Computed values

formula, space group, functional, plasma frequency ωp [eV], Fermi velocity vF (rms) [×10⁵ m/s], λ × ρ0 [×10⁻¹⁶ Ω m²], "ħω_p,min [eV]", largest principal plasma frequency [eV], ρλ product along the best axis [×10⁻¹⁶ Ω m²]
Y3CuGe3, C2/m, DFT-r2SCAN, 1.90, 3.07, 46.2, 1.61, 2.33, 31.0